| crystal | space group | method | result |
|---|---|---|---|
| MgTlO6I | P312 | WC | unit cell volume (Z = 1) 111.5 Å³ |
| α-SnO | P4/nmm | PBE+D3(BJ) | unit cell volume 70.12 Å³; number of atoms in the cell 4 |
| Al₆Cu₂RuW | Amm2 | r2SCAN | unit cell volume (Z = 2) 279.7 Å³ |
| BCoO₆W | Pna2₁ | r2SCAN+U | unit cell volume 336.2 Å³; number of atoms in the cell 36; volume per atom 9.340 Å³ |
| MgZnSe2 | P-4m2 | PET-MAD-S 1.6 (machine-learned potential) | unit cell volume (4 atoms) 97.88 Å³ |
| BaO₆SnSrTi | F4̄3m | MACE-MPA-0 (machine-learned potential) | unit cell volume (Z = 4) 535.2 Å³; volume per atom 13.38 Å³ |
| RbS₂Tl | I4̄m2 | r2SCAN+rVV10 | unit cell volume 224.4 Å³; number of atoms in the cell 8 |
| As2O3 | P-421c | HSE06+D3 | unit cell volume (Z = 4) 393.2 Å³ |
| PtSr₂Zn | R3m | r2SCAN | unit cell volume (hexagonal axes, Z = 3) 398.1 Å³ |
| Cd₂F₅Tl | Cmcm | r2SCAN | unit cell volume 555.8 Å³; number of atoms in the cell 32 |
| Ag2HgSnS3Se | Cm | PBEsol | unit cell volume (16 atoms) 395.1 Å³ |
| AlCW₂ | P6₃/mmc | PET-OMat-S (machine-learned potential) | unit cell volume (Z = 2) 108.0 Å³; volume per atom 13.50 Å³ |
| alpha-chromia | - | vdW-DF3-opt2 | unit cell volume (hexagonal axes, 30 atoms) 284.7 Å³ |
| Ba₅Ni₂O₁₅V₃ | P3̄m1 | PBE+U | unit cell volume (25 atoms) 342.0 Å³ |
| Sc3W2NiSi3 | Amm2 | PBE | unit cell volume 294.3 Å³; number of atoms in the cell 18 |
| Ba3SnTi2O9 | P-3m1 | PBEsol | unit cell volume (15 atoms) 194.8 Å³; volume per atom 12.99 Å³ |